Simulation summary

crystal, space group, method, result
ZnC2Se2, "Pc, no. 7", PBEsol, unit-cell volume (Z = 2) 150.6 Å³
MgZn2O3, "P3m1, no. 156", CHGNet 0.3.0 (machine-learned potential), unit-cell volume (Z = 1) 74.22 Å³; volume per atom 12.37 Å³
PbSn2SSe2, "P-3m1, no. 164", RPBE, unit-cell volume 173.7 Å³; number of formula units Z 1
YCo2Ga3, "P6/mmm, no. 191", r2SCAN, unit-cell volume 278.5 Å³; number of formula units Z 3
chalcopyrite CuInS2, I-42d, PET-OMat-S+D3(BJ) (machine-learned potential), unit-cell volume 334.4 Å³; number of atoms in the cell 16
Mo4B2C3, "P63/mmc, no. 194", r2SCAN, unit-cell volume (18 atoms) 181.3 Å³
HfSiO4 (hafnium(IV) silicate), "P63mc, no. 186", PBEsol, unit-cell volume 275.7 Å³; number of atoms in the cell 12
HfMoO5, Pm, MACE-MPA-0 (machine-learned potential), unit-cell volume (7 atoms) 101.9 Å³
TaNbC2, "P-6m2, no. 187", PBE, unit-cell volume 46.52 Å³; number of atoms in the cell 4
CdZnSe2, Cm, r2SCAN, unit-cell volume 409.6 Å³; number of formula units Z 4
rhombohedral elemental antimony, -, SCAN, "unit-cell volume (hexagonal axes, 6 atoms) 180.4 Å³"
MoReAl2Ge2, "P4mm, no. 99", r2SCAN, unit-cell volume 87.48 Å³; number of formula units Z 1; volume per atom 14.58 Å³
CaCu5-type LaCu5, -, PBEsol, unit-cell volume (Z = 1) 91.20 Å³
CdPb2Te3, "C2, no. 5", PET-OMat-S (machine-learned potential), unit-cell volume (12 atoms) 425.6 Å³
Cd3ZnSe4, P-43m, r2SCAN, unit-cell volume 217.6 Å³; number of formula units Z 1; volume per atom 27.20 Å³
CoPt3, "Pm-3m, no. 221", r2SCAN, unit-cell volume (4 atoms) 58.00 Å³; volume per atom 14.50 Å³
AgZn2GaSe4, "I-42m, no. 121", PET-OMat-S (machine-learned potential), unit-cell volume (Z = 2) 394.9 Å³; volume per atom 24.68 Å³
LiCoSe2, "R-3m, no. 166", HSE03, unit-cell volume (hexagonal axes) 201.6 Å³; number of formula units Z 3; volume per atom 16.80 Å³
cubic Y2O3, Ia-3, r²SCAN+U+rVV10, unit-cell volume 1186 Å³; number of formula units Z 16
YCu2, "P6/mmm, no. 191", r2SCAN, unit-cell volume 54.57 Å³; number of atoms in the cell 3
Cu4Mg8Al3GeSe16, "Cm, no. 8", r²SCANh, unit-cell volume (128 atoms) 3101 Å³; volume per atom 24.23 Å³
BaZrS3 (barium zirconium trisulfide), "Cmmm, no. 65", r2SCAN, unit-cell volume 511.4 Å³; number of atoms in the cell 20; volume per atom 25.57 Å³
LiBO2 (lithium metaborate), "P21/c, no. 14", "MACE-MPA-0 (a learned potential that was trained on PBE), at its own relaxed structure and not DFT's", unit-cell volume (Z = 4) 161.4 Å³
Y3AsO6, "R-3, no. 148", r2SCAN, "unit-cell volume (hexagonal axes, 60 atoms) 860.1 Å³"